First-principles data

formula; symmetry; functional; result
Ag3Cu3GaSb; R3m; PBEsol; "unit cell volume (hexagonal axes) 381.6 Å³; number of formula units Z 3"
PrThCo2C2; P-4m2; r2SCAN; "unit cell volume 101.2 Å³; number of atoms in the cell 6"